rubidium zirconium platinum bromide Rb4ZrPtBr12 [P-3m1] / DFT (PBE) / volume of the conventional unit cell 677.6 Å³ / number of atoms in the cell 18
ordered Cd0.75Hg0.25Se0.5S0.25Te0.25 [Cm] / Stillinger-Weber (force field) / volume of the conventional unit cell (16 atoms) 454.7 Å³
lithium indium selenide LiInSe2 [R-3m] / r²SCAN+D4 / volume of the conventional unit cell (hexagonal axes) 256.3 Å³ / number of atoms in the cell 12
zinc-blende GaP [F-43m] / GFN1-xTB (tight binding) / volume of the conventional unit cell (8 atoms) 180.2 Å³
MgYCu3Ag intermetallic [R3m] / r2SCAN meta-GGA / volume of the conventional unit cell (hexagonal axes, Z = 3) 297.6 Å³
cobalt ruthenium arsenide CoRuAs4 [P2/m] / r2SCAN meta-GGA / volume of the conventional unit cell 96.54 Å³ / number of atoms in the cell 6
B4P3Sb [P3m1] / WC / volume of the conventional unit cell 106.7 Å³ / number of formula units Z 1 / volume per atom 13.34 Å³
magnesium telluride MgTe [F-43m] / DFT-LDA / volume of the conventional unit cell (Z = 4) 264.5 Å³ / volume per atom 33.07 Å³
CaCr2As2 [I4/mmm] / r2SCAN meta-GGA / volume of the conventional unit cell 194.1 Å³ / number of formula units Z 2
iron silicide FeSi2 [Fm-3m] / MACE-MPA-0 (machine-learned potential) / volume of the conventional unit cell 157.1 Å³ / number of atoms in the cell 12
K2CaSn2S4 [C2/m] / AM05 / volume of the conventional unit cell (18 atoms) 549.8 Å³ / volume per atom 30.54 Å³
delta′-NbN [P6_3/mmc] / MS2 / volume of the conventional unit cell 42.29 Å³ / number of formula units Z 2
NiAs-type IrSb / r2SCAN meta-GGA / volume of the conventional unit cell (4 atoms) 78.16 Å³
Lu4PbC2Sb [P63/mmc] / r²SCAN+rVV10 / volume of the conventional unit cell (16 atoms) 325.4 Å³
TaMnFe4 intermetallic [P-6m2] / DFT (PBEsol) / volume of the conventional unit cell (Z = 2) 145.4 Å³
titanium nitride Ti3N2 [R3m] / DFT (PBEsol) / volume of the conventional unit cell (hexagonal axes, 15 atoms) 165.3 Å³